Ni(IO$_{3}$)$_{2}$ (P2$_{1}$); r²SCAN; electron effective mass at 2° from the a axis 4.3 mₑ; electron mass parallel to the b-axis 8.6 mₑ; electron effective mass at 2° from the normal to the ab plane 34 mₑ
CsMnSbCl$_{6}$ (P312); r2SCAN+U+rVV10; effective mass of electrons in the (001) plane 1.7 mₑ; electron effective mass m$_{e}$* along the c direction 2.5 mₑ
Yb$_{2}$Zn(SO$_{4}$)$_{2}$(TeO$_{3}$)$_{2}$ (P-1); r²SCAN; electron effective mass at 12° from the a axis 25 mₑ; conduction-band effective mass at 12° to the b direction 35 mₑ
Na3CeY2O6 (C2/m); r2SCAN+U; electron effective mass along a direction 16° from [101] 1.2 mₑ; electron mass parallel to the b-axis 1.3 mₑ; electron effective mass along a direction 14° from [10−1] 1.3 mₑ
Ba$_{2}$Mn$_{2}$TiSi$_{2}$O$_{9}$(PO$_{4}$) (P-1); r2SCAN+U; electron effective mass at 4° from the a axis 2.4 mₑ; conduction-band effective mass at 5° to the b direction 3.1 mₑ
Al(OH)2Cl·2H2O (C2/c); r2SCAN+rVV10; electron effective mass along a direction 10° from [10−1] 0.47 mₑ; electron effective mass along a direction 24° from [101] 0.50 mₑ; electron mass parallel to the b-axis 0.51 mₑ
RbBeVSe$_{3}$ (Cmcm); r²SCAN; effective mass of electrons along the crystallographic a axis 0.53 mₑ; electron effective mass m$_{e}$* along the c direction 13 mₑ; electron mass parallel to the b-axis 13 mₑ
RbKCrO$_{3}$ (P-1); r2SCAN+U; electron effective mass along a direction 21° from [1−11] 1.9 mₑ; electron effective mass along a direction 7° from [11−1] 6.4 mₑ; electron effective mass along a direction 8° from [011] 13 mₑ
C$_{13}$H$_{22}$O$_{3}$ (P2$_{1}$); r2SCAN+rVV10; electron mass parallel to the b-axis 17 mₑ
Ga2UCl6 (#14); r2SCAN+U; effective mass of electrons along the crystallographic a axis 32 mₑ
RhIr(BO$_{3}$)$_{2}$ (R-3); r²SCAN; effective mass of electrons in the (001) plane 2.9 mₑ; electron effective mass m$_{e}$* along the c direction 4.5 mₑ
RbCeON (R3m); r²SCAN; effective mass of electrons in the (001) plane 9.4 mₑ
NaLi2CeBi2 (#164); r2SCAN+rVV10; effective mass of electrons in the (001) plane 2.4 mₑ; electron effective mass m$_{e}$* along the c direction 3.2 mₑ
ordered YOI$_{0.5}$Br$_{0.5}$ (P4mm); r2SCAN+rVV10; effective mass of electrons in the (001) plane 2.5 mₑ; electron effective mass m$_{e}$* along the c direction 1.4 mₑ
KIn$_{2}$F$_{7}$ (Immm); r²SCAN; effective mass of electrons along the crystallographic a axis 0.46 mₑ; electron mass parallel to the b-axis 0.52 mₑ; electron effective mass m$_{e}$* along the c direction 0.55 mₑ
Ag$_{2}$GeS$_{3}$ (P2$_{1}$/c); r²SCAN; m$_{e}$* at 24° from the (100) plane normal 0.20 mₑ; electron mass parallel to the b-axis 0.23 mₑ; electron effective mass along a direction 5° from [10−1] 0.24 mₑ
Cu2F5 (P-1); r²SCAN; electron effective mass along a direction 24° from [101] 1.8 mₑ; electron effective mass along a direction 19° from [1−1−1] 4.4 mₑ; conduction-band effective mass at 19° to the b direction 6.3 mₑ
CuFeI2Br2 (P1); r2SCAN+U+rVV10; electron effective mass at 8° from the a axis 5.5 mₑ; conduction-band effective mass 12° off the ac-plane normal 16 mₑ; electron effective mass at 17° from the normal to the ab plane 30 mₑ
Rb2PbO3 (Pnma); r²SCAN; effective mass of electrons along the crystallographic a axis 0.38 mₑ; electron mass parallel to the b-axis 0.60 mₑ; electron effective mass m$_{e}$* along the c direction 0.63 mₑ
GdMg2MnH8 (#164); r²SCAN; effective mass of electrons in the (001) plane 0.49 mₑ; electron effective mass m$_{e}$* along the c direction 1.1 mₑ
CuTiPS$_{5}$ (P-1); r2SCAN+rVV10; effective mass of electrons along the crystallographic a axis 0.70 mₑ; conduction-band effective mass 13° off the ac-plane normal 2.4 mₑ
K$_{2}$ScGaBr$_{6}$ (R-3); r2SCAN+rVV10; effective mass of electrons in the (001) plane 1.8 mₑ; electron effective mass m$_{e}$* along the c direction 2.1 mₑ
LaAcO$_{2}$Se (I4mm); r²SCAN; effective mass of electrons in the (001) plane 0.53 mₑ; electron effective mass m$_{e}$* along the c direction 2.4 mₑ
AsSe$_{6}$IF$_{6}$ (P2/c); r2SCAN+rVV10; electron effective mass m$_{e}$* along the c direction 0.45 mₑ; electron mass parallel to the b-axis 4.6 mₑ; m$_{e}$* (⊥ bc) 7.9 mₑ
GaCl$_{3}$ (C2/m); r2SCAN+rVV10; electron mass parallel to the b-axis 0.60 mₑ; electron effective mass along [10−1] 0.66 mₑ; electron effective mass at 21° from the normal to the ab plane 0.70 mₑ
Rb$_{3}$Dy$_{3}$HfSe$_{8}$ (R-3m); r2SCAN+rVV10; effective mass of electrons in the (001) plane 0.47 mₑ; electron effective mass m$_{e}$* along the c direction 1.4 mₑ
MnTiS3 (R-3); r²SCAN; effective mass of electrons in the (001) plane 1.8 mₑ; electron effective mass m$_{e}$* along the c direction 2.1 mₑ
CsAgCrCl$_{6}$ (C2); r2SCAN+U+rVV10; electron mass parallel to the b-axis 5.4 mₑ
C$_{16}$H$_{11}$N$_{3}$ (P-1); r2SCAN+rVV10; electron effective mass along a direction 10° from [011] 3.3 mₑ; electron effective mass along a direction 13° from [01−1] 12 mₑ; m$_{e}$* at 8° from the (100) plane normal 18 mₑ
BaCuAlP$_{2}$ (Cmme); r²SCAN; electron effective mass m$_{e}$* along the c direction 0.27 mₑ; effective mass of electrons along the crystallographic a axis 0.33 mₑ; electron mass parallel to the b-axis 0.42 mₑ
K$_{2}$SrPaS$_{4}$ (P2/m); r2SCAN+rVV10; electron effective mass along a direction 3° from [101] 4.6 mₑ; electron mass parallel to the b-axis 4.7 mₑ; electron effective mass along [10−1] 21 mₑ
C$_{6}$H$_{16}$Cl$_{4}$CoN$_{2}$ (C2/c); r2SCAN+rVV10; effective mass of electrons along the crystallographic a axis 13 mₑ